Calculated properties

* Nb2RuN (P-6m2, no. 187): BLYP cell volume V (4 atoms) 57.20 Å³
* Ca6Au5Ge (Cmmm, no. 65): r²SCAN cell volume V (24 atoms) 565.0 Å³, volume per atom 23.54 Å³
* FeGa2Al6 (P-62m, no. 189): r²SCAN cell volume V (9 atoms) 138.9 Å³
* Eu3NbN4 (Fmm2, no. 42): r²SCAN cell volume V (Z = 4) 501.4 Å³, volume per atom 15.67 Å³
* Sc2O2Se (I4/mmm, no. 139): MACE-MPA-0 (machine-learned potential) cell volume V 149.0 Å³, number of atoms in the cell 10
* SrSc3P3 (Pmma): r²SCAN cell volume V (14 atoms) 321.2 Å³
* Ca3LaAl8 (P3m1, no. 156): r²SCAN cell volume V 258.6 Å³, number of formula units Z 1, volume per atom 21.55 Å³
* Ti5Zn2Al (I4/mmm, no. 139): r²SCAN cell volume V (16 atoms) 254.2 Å³
* ordered MgZr0.5Ti0.5N2 (P2/m, no. 10): r²SCAN+rVV10 cell volume V 84.64 Å³, number of atoms in the cell 8, volume per atom 10.58 Å³
* hcp Pt (P63/mmc): r²SCAN cell volume V 30.81 Å³, number of atoms in the cell 2, volume per atom 15.40 Å³
* γ-BiB3O6: r²SCAN cell volume V 363.2 Å³, number of atoms in the cell 40
* As2TeS2 (Pnn2, no. 34): r²SCAN+rVV10 cell volume V 524.0 Å³, number of atoms in the cell 20
* Rb2PdF5 (P4/mmm, no. 123): SOGGA cell volume V (8 atoms) 152.3 Å³
* Sn5Te4 (R-3m): r²SCAN+rVV10 cell volume V (hexagonal axes) 932.0 Å³, number of atoms in the cell 27
* Ba5Se2S2Te (Immm, no. 71): PET-OMat-S (machine-learned potential) cell volume V 746.2 Å³, number of formula units Z 2
* hexagonal Na3Sb (P6_3/mmc, no. 194): PET-OMat-S (machine-learned potential) cell volume V (8 atoms) 239.3 Å³, volume per atom 29.92 Å³
* Ca3PbS4 (Pm-3m, no. 221): r²SCAN+rVV10 cell volume V (Z = 1) 191.0 Å³
* Li9NS3 (Pm-3m, no. 221): HSE cell volume V (13 atoms) 163.0 Å³
* ordered CdS0.75Se0.25 (Amm2, no. 38): r²SCAN cell volume V 419.5 Å³, number of atoms in the cell 16, volume per atom 26.22 Å³
* NbPd2 (Fmmm, no. 69): HSE cell volume V 189.0 Å³, number of atoms in the cell 12
* ZrFe4As2 (P42/mnm): r²SCAN cell volume V 197.5 Å³, number of formula units Z 2, volume per atom 14.11 Å³
* Cd2ReC2 (Imm2, no. 44): GGA-PBE cell volume V 194.1 Å³, number of formula units Z 2, volume per atom 19.41 Å³
* AlOBr (Pmmn): r²SCAN+D4 cell volume V 99.12 Å³, number of formula units Z 2
* SnSSe (Cm, no. 8): PET-OMat-S+D3(BJ) (machine-learned potential) cell volume V 582.9 Å³, number of formula units Z 8
* LaSbN2 (P212121): r²SCAN+rVV10 cell volume V 281.9 Å³, number of formula units Z 4
* SC16 GaAs: PET-OMAD-S (machine-learned potential) cell volume V 334.3 Å³, number of formula units Z 8
* CdZnTe2 (P3m1): GGA-PBE cell volume V 525.8 Å³, number of formula units Z 4
* YAg (Pnma, no. 62): r²SCAN cell volume V (8 atoms) 197.6 Å³, volume per atom 24.70 Å³
* TiTaMo4 (Cmmm, no. 65): GGA-PBEsol cell volume V 188.0 Å³, number of formula units Z 2, volume per atom 15.67 Å³
* TlCoCrO6 (P312): SevenNet-0 (machine-learned potential) cell volume V 102.7 Å³, number of atoms in the cell 9, volume per atom 11.41 Å³
* VNbO4 (C2/m, no. 12): GGA-PBEsol cell volume V (24 atoms) 298.2 Å³, volume per atom 12.42 Å³
* Al6PAs2Sb3 (P3m1): PET-OMat-S (machine-learned potential) cell volume V (12 atoms) 315.5 Å³